First-principles data

compound, space group, system, functional, remark, result, expt.
TiGa4O8, No. 12, "missing O atom, site 4i at 0.17 0 0.22, in the growth that favours it most", r²SCAN with HSE06 band edges, further charges may be stable, ΔH_f (E_F = E_VBM + E_g/2) -0.85 eV, -
Zr10Rh9CuSn2Bi8, P-4, -, DFT-HSE06, -, calculated electronic band gap 0.97 eV, -
Hg2OCl, P2/c, -, r²SCAN+rVV10, -, density 8.84 g/cm³; energy relative to competing phases 140 meV per atom; cohesion energy 1.87 eV per atom, "Hg2OCl (terlinguaite, C2/c): density = 9.31 g/cm³ (X-ray)"
Li2Sn(OH)6·2H2O, No. 14, -, r²SCAN+rVV10, -, E_above_hull 0.0 meV per atom; cohesion energy 3.91 eV per atom; density 2.75 g/cm³; formation energy with SOC -1.396 eV per atom, -
Fe5Sr4BaO15, No. 123, -, r²SCAN+U, -, DOS at the Fermi level 0.11 per eV per atom, -
Li3MgV4Co5Ge5, Imm2, -, r²SCAN+rVV10, -, shear modulus G 101 GPa; Young's modulus (Y) 251 GPa, -
Au3NbTe4, Fmm2, -, strained cells' stresses (r²SCAN+rVV10), -, longitudinal elastic constant supplied to AMSET 59 GPa, -
Ga2TeSe4, No. 87, "P substitutional on Se, in the growth that favours it most", r²SCAN+rVV10 with HSE06 band edges, -, formation energy at the VBM for charge state +1 1.54 eV; formation energy at the VBM for charge state 0 1.62 eV; formation energy at the VBM for charge state -1 2.02 eV, -
GeSi3, P-3m1, -, "the study of doping limits (r²SCAN+rVV10, against HSE06's band edges)", -, E_F − E_V at the p-type doping limit -1.82 eV; n-type pinning energy below the CBM -0.61 eV, -
In6Pt2CeLa, No. 38, -, PBEsol+SOC, -, electronic density of states near the Fermi level (within about 0.4 eV) 1.174 states/eV per atom; maximum spin magnetic moment on a single atom 0.680 Bohr magnetons; largest magnitude of the atomic orbital moment μ_L 0.712 Bohr magnetons, -
Fe2NbY, No. 123, -, DFT-r2SCAN, -, net spin moment 0.00 μB/atom, -
Ta4Y10O25, No. 6, -, DFT-r2SCAN, -, average volume per atom 13.0 A^3/atom, -
Ti2CsCl7, No. 13, -, r²SCAN+U+rVV10, -, EFG tensor eigenvalue V_zz for Cs -1.90 ×10²¹ V/m²; quadrupole asymmetry parameter for cesium 0.71; unsigned quadrupole coupling constant (QCC) of Cs 0.157 MHz; Cs NQR frequency ν_NQR (highest line) 0.032 MHz; EFG tensor eigenvalue V_zz for Ti 5.56 ×10²¹ V/m²; quadrupole asymmetry parameter for titanium 0.07, -
Nb3Hf2Si4, No. 92, -, DFT-r2SCAN, -, density 8.41 g/cm³; energy relative to competing phases -81 meV per atom; cohesion energy 6.49 eV per atom; DOS(E_F) 0.37 per eV per atom, -
Rb2NaTcF6, I4/mmm, -, DFT-r2SCAN, -, E_above_hull 49 meV per atom; cohesion energy 4.18 eV per atom; density 4.32 g/cm³, -
Ba(AsF6)F, P-1, -, DFT-r2SCAN, -, rms atomic displacement of barium per Cartesian direction at 298 K 0.115 Å; rms atomic displacement of arsenic per Cartesian direction at 298 K 0.109 Å; rms atomic displacement of fluorine per Cartesian direction at 298 K 0.150 Å, -